Calculated properties

When Ru4Ta3Ge [#47] is calculated with r²SCAN, the absorptive part of the interband relative permittivity at 3 eV is 28 and the absorptive part of the interband relative permittivity at 5 eV is 16.

When Ca2In3Sn4 [C2/m] is calculated with r²SCAN, the absorptive part of the interband relative permittivity at 3 eV is 10 and the absorptive part of the interband relative permittivity at 5 eV is 3.9.

We ran r²SCAN on Fe3Cr2Ge2 [#160] and found that its absorptive part of the interband relative permittivity at 0.5 eV is 68, its absorptive part of the interband relative permittivity at 0.75 eV is 53, its absorptive part of the interband relative permittivity at 1 eV is 35, its absorptive part of the interband relative permittivity at 1.25 eV is 33, its absorptive part of the interband relative permittivity at 1.5 eV is 28 and its absorptive part of the interband relative permittivity at 2 eV is 25.

When ZnIr2Zr [#123] is calculated with r²SCAN, the absorptive part of the interband relative permittivity at 0.5 eV is 41, the absorptive part of the interband relative permittivity at 0.75 eV is 28, the absorptive part of the interband relative permittivity at 1 eV is 20, the absorptive part of the interband relative permittivity at 1.25 eV is 21, the absorptive part of the interband relative permittivity at 1.5 eV is 20 and the absorptive part of the interband relative permittivity at 2 eV is 28.

When Zn2Mg4La [#65] is calculated with r²SCAN, the absorptive part of the interband relative permittivity at 3 eV is 11 and the absorptive part of the interband relative permittivity at 5 eV is 3.2.

We ran r²SCAN on Zn4NbHf5 [#123] and found that its absorptive part of the interband relative permittivity at 3 eV is 16 and its absorptive part of the interband relative permittivity at 5 eV is 10.

When CaYZnIn [F-43m] is calculated with r²SCAN, the absorptive part of the interband relative permittivity at 3 eV is 12 and the absorptive part of the interband relative permittivity at 5 eV is 6.5.

We ran r²SCAN on Al3AuFe2 [#123] and found that its absorptive part of the interband relative permittivity at 0.5 eV is 47, its absorptive part of the interband relative permittivity at 0.75 eV is 40, its absorptive part of the interband relative permittivity at 1 eV is 36, its absorptive part of the interband relative permittivity at 1.25 eV is 30, its absorptive part of the interband relative permittivity at 1.5 eV is 30 and its absorptive part of the interband relative permittivity at 2 eV is 20.